DFT results

When Ga diffusing interstitially in Ga₂Tb [#191] (path: the easiest that leads in all three directions) is calculated with r2SCAN on a learned potential's paths, the migration barrier E_m for 3D percolation is 0.94 eV. We ran r2SCAN on a learned potential's paths on O diffusion via vacancies in 9R-barium ruthenium trioxide [#166] (path: the easiest that leads in all three directions) and found that its migration barrier E_m for 3D percolation is 1.58 eV.